DFT results

Formula & Symmetry & Method & Remark & Result \\
\hline
CdTe$_{2}$ & No. 205 & r²SCAN+rVV10 & - & total magnetic moment 0.00 μB per formula unit \\
FePbF6 & Fm-3m & PBEsol & another spin order may be lower & total magnetic moment per formula unit 4.0 μB \\
CsOH·3H2O & Cm & r²SCAN+rVV10 & - & total magnetic moment per formula unit 0.00 μ_B \\
RbCu$_{2}$S$_{3}$ & No. 12 & r²SCANh & - & total spin moment 0.00 μB per formula unit \\
silver sulfide (Ag$_{2}$S) & No. 63 & HSEsol & - & magnetic moment 0.00 μB/formula unit \\
TbCuP$_{2}$ & No. 119 & HSE06 & another spin order may be lower & total magnetic moment per formula unit 6.03 μ_B \\
La2OsI2 & R-3m & rev-vdW-DF2 & - & magnetic moment 0.00 μB/formula unit \\
Co5Ir3 & Cmmm & r2SCAN & - & net moment per formula unit 12.60 μB \\
Sc$_{3}$TiAu$_{4}$ & No. 123 & HSE06 & another spin order may be lower & total magnetic moment per formula unit 1.58 μ_B \\
CaBi$_{2}$Te$_{4}$ & No. 166 & HSE06 & - & magnetic moment 0.00 μB/formula unit \\
ScTi$_{2}$In & No. 40 & r2SCAN & - & total magnetic moment per formula unit 3.82 μ_B \\
RuCo2Ni2Al5 & P4mm & HSE06 & another spin order may be lower & magnetic moment per formula unit 1.97 μB \\
Zn$_{2}$FeGaO$_{5}$ & No. 194 & r2SCAN & another spin order may be lower & magnetic moment per formula unit 5.00 μB \\
Hf$_{3}$NbN$_{5}$ & No. 8 & r2SCAN & - & total spin moment 0.00 μB/formula unit \\
Cs$_{2}$PbSn & No. 59 & r2SCAN & - & magnetic moment 0.00 μB/formula unit \\
BaYFe$_{2}$O$_{5}$ & No. 123 & HSE12s & not the ground state & net moment per formula unit 9.0 μB \\
Tl$_{3}$TaSe$_{2}$ & No. 160 & r²SCAN+rVV10 & - & net magnetisation 0.00 μB per formula unit \\
MnCoAl & No. 107 & AM05 & - & total magnetic moment per formula unit 2.69 μ_B \\
Zn3Te2S & Cc & r²SCAN+rVV10 & - & total spin moment 0.00 μB per formula unit \\
Mg3Be8Al6Si2N16 & P-3m1 & r2SCAN & - & total magnetic moment per formula unit 0.00 μB \\
NiFe & No. 166 & PBEsol & - & total magnetic moment per formula unit 3.14 μB \\
iridium monosilicide (IrSi) & No. 198 & r2SCAN & - & net magnetisation 0.00 μB per formula unit \\
NbSeBr$_{3}$ & No. 15 & r²SCAN+rVV10 & - & net moment per formula unit 0.00 μB \\
CsVI$_{3}$ & No. 194 & HSE06+D3 & - & net magnetic moment 0.00 μB per formula unit \\
Zn$_{3}$AlSb$_{3}$ & No. 10 & r²SCAN+rVV10 & - & magnetic moment 0.00 μB per formula unit \\
TiMoBi & Cmcm & r²SCAN+rVV10 & - & magnetic moment 0.21 μB/formula unit \\
NbV$_{6}$Mo & No. 38 & r2SCAN & - & net magnetic moment 0.00 μB per formula unit \\
CsBa$_{2}$LaS$_{4}$ & No. 65 & r²SCAN+rVV10 & - & total spin moment 0.00 μB/formula unit \\
TaPd2Se4 & Fd-3m & r²SCAN+rVV10 & - & magnetic moment 0.00 μB/formula unit \\
BeSc(OH)5 & Cc & r²SCAN+rVV10 & - & total magnetic moment 0.00 μB per formula unit \\
NaZnInTe3 & Cc & r2SCAN & - & total magnetic moment per formula unit 0.00 μ_B \\
t-hafnium oxide & - & r²SCAN+rVV10 & - & magnetic moment per formula unit 0.00 μB \\